{"compound": "(110)-oriented Al₂TeS₂ surface", "space_group": "I4₁md", "system": "outermost layer S, subsurface Al", "method": "r2SCAN+rVV10", "outward shift δz of outer S atoms with respect to mid-slab [Å]": 0.13}
{"compound": "tungsten disulphide (WS₂)", "space_group": "P6̄m2", "method": "r2SCAN+rVV10 and r2SCAN", "electron–LO-phonon coupling constant αe": 0.002, "stabilisation energy of the electron polaron [meV]": 0.11, "conduction-band polaron mass [m_0]": 0.66, "hole Fröhlich coupling constant": 0.003, "hole polaron binding energy [meV]": 0.12, "polaron-renormalized hole effective mass [m_0]": 0.88}
{"compound": "WTiS₄", "space_group": "P312", "method": "r2SCAN+rVV10", "enthalpy of formation [eV per atom]": -1.18}
{"compound": "C10H10K2O8S2", "space_group": "P21/c", "method": "r2SCAN+rVV10", "shortest H–O bond length [Å]": 0.97, "shortest H–C bond length [Å]": 1.08, "shortest C–C distance [Å]": 1.37, "shortest O–S bond length [Å]": 1.46, "shortest K–O bond length [Å]": 2.63}
{"compound": "Ti₂FeTe₄", "space_group": "C2/m", "method": "optB88-vdW", "remark": "doubtful: it includes the strain energy of another functional's geometry", "enthalpy of formation [eV per atom]": -0.50}
{"compound": "RhPS", "space_group": "P213", "method": "DFT (r2SCAN)", "k²_max (thickness-shear mode) [%]": 0.1, "thin-film piezo coefficient e31f (max.) [C/m2]": 0.16, "maximum harvesting FOM (e31,f)²/(ε_0ε_r) [GPa]": 0.16}
{"compound": "crystalline NbRu on amorphous HfO2 with 7 O/nm² between them", "method": "r2SCAN with HSE06 band edges", "remark": "a learned potential made the glass; doubtful", "Schottky barrier to the valence band [eV]": 3.441}
{"compound": "potassium niobium oxide (KNbO₃)", "space_group": "Pm3̄m", "system": "uniaxial ε_[001] = +3%, ε⊥ = 0", "method": "DD-PBE0", "onset energy of strong light absorption (abs. coeff. 10/μm) [eV]": 3.436, "R(589 nm) [%]": 17.33, "n at 589 nm": 2.426, "k at 589 nm": 0.000, "n at 193 nm": 1.085, "k at 193 nm": 1.643, "experiment": "unstrained KNbO3 (amorphous): refractive index 2.119 (barrier layer amorphised by He ion implantation, waveguide mode profiling)"}
{"compound": "potassium lutetium double phosphate (K₃Lu(PO₄)₂)", "space_group": "P2₁/m", "method": "DFT (r2SCAN)", "electric field gradient Vzz at Lu [×10²¹ V/m²]": 9.25, "ηQ(Lu)": 0.58, "Lu quadrupolar coupling constant CQ (absolute value) [MHz]": 780, "highest NQR transition frequency for Lu [MHz]": 161}
{"compound": "SnBaSi₃O₉", "space_group": "P6̄c2", "system": "V_Ba center", "method": "DD-RSH-CAM", "remark": "further charges may be stable", "trap level Et − Ev (2-/-) [eV]": 3.01, "trap depth Ec − Et (2-/-) [eV]": 5.31}
{"compound": "HfSc₂MgO₆", "space_group": "R3", "system": "mobile electrons", "method": "r2SCAN + SOC", "maximum S²σ/τ at 300 K [×10¹⁰ W/(m K² s)]": 33, "maximum S²σ/τ at 600 K [×10¹⁰ W/(m K² s)]": 50, "maximum S²σ/τ at 900 K [×10¹⁰ W/(m K² s)]": 56}
{"compound": "InIrCa₂N", "space_group": "P4/mmm", "system": "Rh_Ir center, sublattice concentration 1/6", "method": "r2SCAN+rVV10", "substitution energy [eV]": 0.07}
{"compound": "In₂CoSc₃", "space_group": "P4/mmm", "system": "-2.4% isotropic strain within the (110) plane", "method": "DFT (r2SCAN)", "lowest zone-center optical phonon frequency (negative if imaginary) [cm^-1]": 78.92}
{"compound": "Pt₅Mn", "space_group": "P4/mmm", "method": "DFT (r2SCAN)", "elastic stiffness C11 [GPa]": 381, "elastic stiffness C12 [GPa]": 140, "elastic stiffness C13 [GPa]": 192, "elastic stiffness C33 [GPa]": 315, "elastic stiffness C44 [GPa]": 71.0, "elastic stiffness C66 [GPa]": 45.3}
{"compound": "MgNiGa4O8", "space_group": "R3m", "method": "r2SCAN+U", "energy above the hull (EAH) [meV/atom]": 30, "crystallographic density Dx [g/cm^3]": 5.68}
{"compound": "Co3Ni7", "space_group": "C2/m", "system": "(510) surface", "method": "DFT (r2SCAN)", "work function [eV]": 4.94}
{"compound": "Hf2Pd9Sb", "space_group": "P4/mmm", "method": "DFT (r2SCAN)", "Sb quadrupolar coupling constant CQ (absolute value) [MHz]": 75.6, "highest NQR transition frequency for Sb [MHz]": 22.7}
{"compound": "Ca2HfZrO6", "space_group": "P21/c", "system": "electrons", "method": "r2SCAN + SOC", "maximum S²σ/τ at 300 K [×10¹⁰ W/(m K² s)]": 13, "maximum S²σ/τ at 600 K [×10¹⁰ W/(m K² s)]": 39, "maximum S²σ/τ at 900 K [×10¹⁰ W/(m K² s)]": 63}
{"compound": "tetragonal sodium tetrahydroborate", "space_group": "P4₂/nmc", "method": "DFT (r2SCAN)", "average Na Bader charge [e]": 0.90, "average B Bader charge [e]": 1.79, "average H Bader charge [e]": -0.67}
{"compound": "CsHSeO4", "space_group": "P21/c", "system": "electrons", "method": "r2SCAN + SOC", "absolute Seebeck coefficient S(T = 900 K) at doping level N = 1e+18 cm⁻³ [uV/K]": -572, "absolute Seebeck coefficient S(T = 900 K) at doping level N = 1e+19 cm⁻³ [uV/K]": -374, "absolute Seebeck coefficient S(T = 900 K) at doping level N = 1e+20 cm⁻³ [uV/K]": -187}
{"compound": "Ba₂NaO", "space_group": "Cmme", "method": "r2SCAN+rVV10", "⟨V_Bader⟩(Na) [Å^3]": 63.8, "⟨V_Bader⟩(Ba) [Å^3]": 47.0, "⟨V_Bader⟩(O) [Å^3]": 19.7}
{"compound": "Mg2CdSeS2", "space_group": "Cmc21", "method": "r2SCAN and r2SCAN+rVV10", "remark": "signs depend on the cell's orientation", "r42 Pockels coefficient [pm/V]": 0.65, "r23 Pockels coefficient [pm/V]": 0.58, "r33 Pockels coefficient [pm/V]": -0.49, "r51 Pockels coefficient [pm/V]": 0.43, "r13 Pockels coefficient [pm/V]": 0.39}
{"compound": "In₂BaO₄", "space_group": "P2₁/c", "system": "Mg_In center, site multiplicity 4, Wyckoff letter e, coordinates 0.08 0.24 0.19", "method": "r2SCAN with HSE06 band edges", "remark": "further charges may be stable", "emission FWHM at 300 K for electron capture in charge state 0 [eV]": 0.48}
{"compound": "Ti₂Sr₂Sb₂OF₂", "space_group": "I4/mmm", "system": "V_O⁰ center, μ_O at the O-rich limit", "method": "DFT (r2SCAN)", "formation enthalpy [eV]": 5.84}
{"compound": "gallium(III) nitride (GaN)", "system": "Fᵢ–Hᵢ center", "method": "hybrid DFT (HSE06)", "remark": "F_i–H_i(+2) can rearrange into a lower defect; F_i–H_i can rearrange into a lower defect", "spin magnetic moment in the +2 charge state [μ_B]": 0}
{"compound": "Mo₂ScNaO₈", "space_group": "P3̄m1", "method": "DFT (r2SCAN)", "average Na Bader charge [e]": 0.91, "average Sc Bader charge [e]": 2.19, "average Mo Bader charge [e]": 2.75, "average O Bader charge [e]": -1.07}
{"compound": "Pd₄BaB", "space_group": "P6/mmm", "method": "DFT (r2SCAN)", "product of resistivity and electron mean free path along the least favourable axis [×10⁻¹⁶ Ω m²]": 28.1}
{"compound": "SnIn₃Sc₁₂", "space_group": "P4/mmm", "method": "DFT (r2SCAN)", "N(EF) [per eV per atom]": 0.69}
{"compound": "InGaN2", "space_group": "Pmc21", "system": "(100) surface", "method": "DFT (r2SCAN)", "surface energy γ [J m-2]": 1.63}
{"compound": "Lu2Pt2O7", "space_group": "Fd-3m", "method": "the study of doping limits (r2SCAN, against HSE06's band edges)", "E_CBM − E_pin for n-type doping [eV]": 0.24, "p-type Fermi-level pinning energy above the valence-band maximum [eV]": -0.98, "min(n-type doping limit below CBM, p-type doping limit above VBM) [eV]": -0.98}
{"compound": "V₄LuGd₃O₁₆", "space_group": "C222", "method": "DFT (r2SCAN)", "average Gd Bader charge [e]": 2.25, "average Lu Bader charge [e]": 2.30, "average V Bader charge [e]": 2.27, "average O Bader charge [e]": -1.13}
{"compound": "YPdAs2", "space_group": "P4/nmm", "method": "DFT (r2SCAN)", "hyperbolic spectral bandwidth Δ(ħω) [eV]": 0.00, "mean ε2 over 800–2500 nm (interband only, no Drude term)": 47}